Computed values

We ran HISS on CaSn3PbS5 (Imm2) (remark: doubtful: it includes the strain energy of another functional's geometry) and found that its energy of mixing from CaPb4S5 and CaSn4S5 in the Immm structure is -1.229 meV/atom.